First-principles data

Sc$_{12}$Zr$_3$N$_{16}$ in Im-3m was studied in DFT-r2SCAN, where its cell volume equals 737.2 Å³ and its number of formula units Z equals 2.